Computed values

PtAu2Cu9 [P-3m1] was studied in HSE06, where its unit cell volume (12 atoms) equals 158.1 Å³.

HfTi2NbN4 [P2/m] was studied in rev-vdW-DF2, where its unit cell volume equals 82.96 Å³, its number of atoms in the cell equals 8 and its volume per atom equals 10.37 Å³.

CsISO2 [Cm] was studied in PBEsol, where its unit cell volume equals 260.0 Å³, its number of formula units Z equals 2 and its volume per atom equals 26.00 Å³.

Au4In3Sb [Cmmm] was studied in PBEsol, where its unit cell volume (Z = 2) equals 354.7 Å³.

Within r2SCAN, TiMnIrZn [F-43m] is found to have a unit cell volume of 229.6 Å³ and a number of atoms in the cell of 16.

LaOs2 [P6_3/mmc] was studied in RPBE, where its unit cell volume (12 atoms) equals 236.4 Å³.

Hf6CoIn2 [P-62m] was studied in r2SCAN, where its unit cell volume (Z = 1) equals 186.8 Å³.

Ta8Ge [I4/mmm] was studied in PET-OMat-S (machine-learned potential), where its unit cell volume equals 323.2 Å³ and its number of formula units Z equals 2.

Within vdW-DF-C09, CsCl-type CsI [Pm-3m] is found to have a unit cell volume of 86.19 Å³ and a number of atoms in the cell of 2.

Within SevenNet-l3i5 (machine-learned potential), W2IrAg [Pmm2] is found to have a unit cell volume of 63.46 Å³ and a number of atoms in the cell of 4.

ZrAl3-type Pd3In was studied in r2SCAN, where its unit cell volume (16 atoms) equals 256.0 Å³.

Within r2SCAN, BaBS3 [P2_1/c] is found to have a unit cell volume of 561.4 Å³ and a number of atoms in the cell of 20.

HfZrN2 [P-6m2] was studied in PBE, where its unit cell volume equals 47.72 Å³ and its number of atoms in the cell equals 4.

Within r2SCAN, sodium tetratungstate [P-1] is found to have a unit cell volume of 500.8 Å³ and a number of atoms in the cell of 38.

Y2PdCuAl4 [Amm2] was studied in r2SCAN+SOC, where its unit cell volume equals 296.3 Å³, its number of atoms in the cell equals 16 and its volume per atom equals 18.52 Å³.

Within r2SCAN, AgCuCdGeSeS3 [P1] is found to have a unit cell volume of 176.6 Å³ and a number of formula units Z of 1.

Within r2SCAN, Ba2PbCeO6 [I4/m] is found to have a unit cell volume (20 atoms) of 328.8 Å³ and a volume per atom of 16.44 Å³.

Within HSE06, CaYAl2Si2 [C2/m] is found to have a unit cell volume (Z = 2) of 253.7 Å³.

CdAlI4 [P-1] was studied in HSE06+D3, where its unit cell volume (Z = 2) equals 442.9 Å³ and its volume per atom equals 36.91 Å³.

LaAu2ZnGe [P4/nmm] was studied in r2SCAN, where its unit cell volume equals 207.8 Å³ and its number of atoms in the cell equals 10.

Within r2SCAN+rVV10, LiBaN [Pca2_1] is found to have a unit cell volume (24 atoms) of 436.3 Å³.

La2ScBiO6 [Fm-3m] was studied in PBE, where its unit cell volume equals 627.5 Å³, its number of formula units Z equals 4 and its volume per atom equals 15.69 Å³.

Within PBEsol, zincblende gallium nitride [F-43m] is found to have a unit cell volume (Z = 4) of 90.96 Å³ and a volume per atom of 11.37 Å³.

Mo3TaC2N2 [R-3m] was studied in PBEsol, where its unit cell volume (hexagonal axes) equals 246.8 Å³ and its number of atoms in the cell equals 24.

WRh5 [P-62m] was studied in PET-OMAD-S (machine-learned potential), where its unit cell volume (6 atoms) equals 82.23 Å³.

Within SevenNet-l3i5 (machine-learned potential), Zr3MnAl3Si2 [P-62m] is found to have a unit cell volume of 151.7 Å³ and a number of atoms in the cell of 9.

Within r2SCAN, CaMgPH [R-3m] is found to have a unit cell volume (hexagonal axes) of 445.1 Å³ and a number of formula units Z of 6.

BaNiAlSi2 [P-6m2] was studied in r2SCAN, where its unit cell volume equals 400.8 Å³ and its number of atoms in the cell equals 20.

MgCd5Te6 [Pm] was studied in r2SCAN, where its unit cell volume (Z = 1) equals 420.2 Å³.

Within PBEsol, SnSi2Ge [Cm] is found to have a unit cell volume of 382.4 Å³, a number of atoms in the cell of 16 and a volume per atom of 23.90 Å³.

Within SevenNet-0 (machine-learned potential), Pt2WGa [Fm-3m] is found to have a unit cell volume of 255.6 Å³ and a number of atoms in the cell of 16.

Na2TeO4 [I4/mmm] was studied in HSE06, where its unit cell volume equals 180.8 Å³ and its number of atoms in the cell equals 14.